ZrTi3Co4 in P4/mmm / r2SCAN / distance to the convex hull: 32 meV atom⁻¹ / cohesive energy: 5.19 eV/atom / DOS at E_F: 0.58 per eV per atom / Sommerfeld parameter γ from the bare DOS at E_F: 10.88 mJ/(mol K²) / ρ_calc: 6.90 g/cm^3
CuMnZrS4 in Imma / r2SCAN / distance to the convex hull: 11 meV atom⁻¹ / cohesive energy: 4.69 eV/atom / DOS at E_F: 0.27 per eV per atom / Sommerfeld parameter γ from the bare DOS at E_F: 4.48 mJ/(mol K²) / ρ_calc: 4.17 g/cm^3